Simulation summary

formula	symmetry	method	result
Mo2Pt	C2/m	DFT (r2SCAN)	energy above the hull (EAH) 94 meV per atom; cohesive energy per atom 5.79 eV atom⁻¹; Fermi-level density of states 0.61 per eV per atom; Sommerfeld parameter γ from the bare DOS at EF 4.35 mJ/(mol K²); D_calc 13.95 g cm⁻³; SOC-corrected formation energy -0.135 eV atom⁻¹
Mg3O2(SeO3)	P-1	PET-MAD, harmonic, on a structure that the potential relaxed and DFT didn't	upper-to-lower edge frequency ratio of the lowest phonon band gap (machine-learning potential, 1 if no gap) 1; zero-point energy from a machine-learned potential 71.1 meV per atom; S_vib (298 K, MLIP) 144.9 J/(mol K)
Sc4Hf2Si6O19N2	#12	first-order quasi-harmonic phonons in HSE06 (with r²SCAN's k-mesh correction)	HSE06 direction-averaged linear CTE at 300 K 2.4 ppm/°C; average linear CTE (300–1000 K, HSE06) 3.7 ppm/°C; mode-averaged Gruneisen parameter ⟨γ⟩ from HSE06 at T = 300 K 0.54; HSE06 thermal pressure coefficient at 300 K 1.26 MPa/K; Reuss bulk modulus BR at 300 K (HSE06) 175.6 GPa; constant-pressure heat capacity Cp at 300 K (HSE06) 548 J/(mol K)
Ag2GaBS4	#82	DFT (r2SCAN)	Cv(50 K) 55.2 J/(mol K); Cv(100 K) 97.6 J/(mol K); Cv(200 K) 148.8 J/(mol K); Cv(298 K) 171.2 J/(mol K); Cv(600 K) 191.2 J/(mol K); Cv(1000 K) 196.0 J/(mol K)